Task: estimate the r²SCAN result for melt-quenched amorphous Si-Al-Ti-O (cation ratio Si:Al:Ti = 77:16:7) (remark: a learned potential made the glass).
Answer: static dielectric constant 4.312

Q: What does r²SCAN give for amorphous Si66Al34 oxynitride with 7% N (remark: a learned potential made the glass)?
A: The static dielectric constant is 5.10.

Q: What does r²SCAN give for amorphous Sn6Se94 (remark: a learned potential made the glass)?
A: The static dielectric constant is 8.480.

Task: estimate the r²SCAN result for melt-quenched amorphous IGTO (In:Ga:Sn = 60:35:5) (remark: a learned potential made the glass).
Answer: static dielectric constant 15.748

Task: estimate the r²SCAN result for melt-quenched amorphous Hf-Si-O (cation ratio Hf:Si = 75:25) (remark: a learned potential made the glass).
Answer: static dielectric constant 13.772

Task: estimate the r²SCAN result for melt-quenched amorphous AlSiBON (25.3 at.% Al, 8.6 at.% Si, 5.1 at.% B, 58 at.% O and 3.1 at.% N) (remark: a learned potential made the glass).
Answer: static dielectric constant 6.738

Task: estimate the r²SCAN result for melt-quenched amorphous SiON (38.1 at.% Si, 33.4 at.% O and 28.5 at.% N) (remark: a learned potential made the glass).
Answer: static dielectric constant 5.50

Task: estimate the r²SCAN result for melt-quenched amorphous lanthanum hafnium aluminum oxide (La0.49Hf0.32Al0.19O1.66) (remark: a learned potential made the glass).
Answer: static dielectric constant 20.720

Q: What does r²SCAN give for melt-quenched amorphous Ge-S-Te (32 at.% S and 24 at.% Te, balance Ge) (remark: a learned potential made the glass)?
A: The static dielectric constant is 19.832.

Q: What does r²SCAN give for melt-quenched amorphous zirconium aluminum silicon oxide (Zr0.75Al0.13Si0.12O1.935) (remark: a learned potential made the glass)?
A: The static dielectric constant is 19.306.

Q: What does r²SCAN give for amorphous Sn57Zn43 oxide (remark: a learned potential made the glass)?
A: The static dielectric constant is 14.956.

Task: estimate the r²SCAN result for melt-quenched amorphous tantalum aluminum hafnium oxide (Ta0.44Al0.36Hf0.2O2.04) (remark: a learned potential made the glass).
Answer: static dielectric constant 13.824

Q: What does r²SCAN give for amorphous Zr42Ta34La24 oxide (remark: a learned potential made the glass)?
A: The static dielectric constant is 22.092.

Task: estimate the r²SCAN result for melt-quenched amorphous Se-Si-Ge (10 at.% Si and 7 at.% Ge, balance Se) (remark: a learned potential made the glass).
Answer: static dielectric constant 6.929

Q: What does r²SCAN give for melt-quenched amorphous hafnium yttrium lutetium oxide (Hf0.67Y0.22Lu0.11O1.835) (remark: a learned potential made the glass)?
A: The static dielectric constant is 18.219.

Q: What does r²SCAN give for amorphous Sn13Se87 (remark: a learned potential made the glass)?
A: The static dielectric constant is 9.379.